Calculated properties

Sc2ZrNbO (space group P4/mmm, tetragonal)
functional: r2SCAN
wavelength of the reflectance dip: 480 nm
reflectance at the local minimum of the reflection spectrum: 51 %

La2Rh3CuSn4 (space group P-4m2, tetragonal)
functional: r2SCAN
crystal density: 8.53 g/cc

ZnGa5Sn (space group P4/mmm, tetragonal)
functional: r2SCAN
DOS at the Fermi level (SOC included): 0.37 per eV per atom

Mg2Cd2Te3Se (space group C2, monoclinic)
functional: r²SCAN+rVV10
energy above the ground-state hull: 42 meV/atom
atomization energy per atom: 2.91 eV per atom
crystal density: 4.75 g/cc
SOC-corrected formation energy: -0.835 eV per atom

Ta(110) coating on rock salt-type KBr(110)
functional: r²SCAN+rVV10
interfacial separation: 2.64 angstrom

K3Y(PO4)2 (space group P-3m1, trigonal)
functional: r2SCAN
first-neighbor distance r(P–O): 1.50 angstrom
first-neighbor distance r(Y–O): 2.23 angstrom
first-neighbor distance r(K–O): 2.54 angstrom

BaTeO3 (space group P21/m), holes
functional: r²SCAN with spin–orbit coupling
absolute Seebeck coefficient S(T = 300 K) at doping level N = 1e+18 cm⁻³: 705 μV/K
absolute Seebeck coefficient S(T = 300 K) at doping level N = 1e+19 cm⁻³: 507 μV/K
absolute Seebeck coefficient S(T = 300 K) at doping level N = 1e+20 cm⁻³: 309 μV/K
absolute Seebeck coefficient S(T = 300 K) at doping level N = 1e+21 cm⁻³: 115 μV/K

Sc2Ni5AlB2 (space group P4/mbm, tetragonal)
functional: r2SCAN
plasma energy ħω_p: 3.91 eV
√⟨v_F²⟩: 3.16 ×10⁵ m/s
electrical resistivity times electron MFP: 11.1 ×10⁻¹⁶ Ω m²
ω_p,min: 3.23 eV
largest principal value of ω_p: 5.01 eV
ρ × λ (best axis): 7.81 ×10⁻¹⁶ Ω m²

Rh3PtGa2 (space group P2/m, monoclinic), under biaxial strain of +2% in the (001) plane
functional: PBEsol
wavenumber of the lowest-lying optical phonon at the Brillouin zone centre (negative if imaginary): 67.22 1/cm

MgZrAgZn (space group F-43m)
functional: r2SCAN
volume-specific absorption cross-section σ_abs/V of a small sphere in H₂O (400–700 nm): 23 μm²/μm³
volume-specific absorption cross-section σ_abs/V of a small sphere in H₂O (700–1350 nm): 5.6 μm²/μm³

Li6V2OF11 (space group P1)
functional: r²SCAN+U
T_CW: 134 K

RuTeSe (space group P213, cubic)
functional: r²SCAN shifted to the HSE06 gap
α_direct at λ = 589 nm: 3.3 per μm
limiting efficiency of a 0.5-micrometre-thick solar cell based on the direct absorption spectrum: 20.2 %